First-principles data

formula; symmetry; method; result
Mo1 O6 Sr2 V1; No. 123; r2SCAN+U; "unit cell volume 122.0 Å³; number of atoms in the cell 10; volume per atom 12.20 Å³"
Pb1 Se2 Zn1; No. 12; PET-MAD-S 1.6 (machine-learned potential); "cell volume 390.6 Å³; number of formula units Z 4; volume per atom 24.41 Å³"
Pd14PtCu; Amm2; DFT (r2SCAN); cell volume V (32 atoms) 474.2 Å³
Mg1 Sc1 Y1; No. 129; PET-MAD-S 1.6 (machine-learned potential); volume of the conventional unit cell (6 atoms) 162.8 Å³
marcasite FeTe2; No. 58; revPBE+D3; volume of the unit cell (6 atoms) 121.2 Å³
Ba2MgS2I2; I4/mmm; DFT-LDA; "unit cell volume 415.2 Å³; number of atoms in the cell 14; volume per atom 29.66 Å³"
Sc2Zn5Ga; Amm2; MACE-MPA-0 (machine-learned potential); "unit-cell volume 265.3 Å³; number of formula units Z 2; volume per atom 16.58 Å³"
Cd2 S1 Se1; No. 59; SevenNet-l3i5 (machine-learned potential); unit cell volume (8 atoms) 178.5 Å³
Br3 Cs1 Pb1; No. 140; DFT-LDA; "unit-cell volume 742.9 Å³; number of atoms in the cell 20"
Cd1 Ga4 S1 Sb4; No. 160; DFT (r2SCAN); "unit cell volume (hexagonal axes) 846.8 Å³; number of formula units Z 3"
Ba1 Pt4 Rb1; No. 216; DFT (PBE); unit cell volume (24 atoms) 511.7 Å³
PbBr3; C2/m; r2SCAN+rVV10; "unit-cell volume 531.1 Å³; number of atoms in the cell 16"